Simulation summary

| Compound | Space group | Theory | Free path beyond which half of the heat is carried at 300 K by the Boltzmann equation in r2SCAN [nm] | Share of the heat-carrying phonons' scattering that is by four-phonon collisions at 300 K by the Boltzmann equation in r2SCAN [%] |
|---|---|---|---|---|
| YWN<sub>2</sub> | Pnma, orthorhombic | r²SCAN | 53.8 | 2.8 |
| Ce<sub>5</sub>Hf<sub>2</sub>O<sub>12</sub> | C2/m, monoclinic | r²SCAN | 47.2 | 3.6 |
| MnAs2Se4 | C2/m | r²SCAN+rVV10 | 14.1 | 7.0 |
| GeSiTe<sub>3</sub> | P-31m, trigonal | r²SCAN+rVV10 | 30.8 | 6.4 |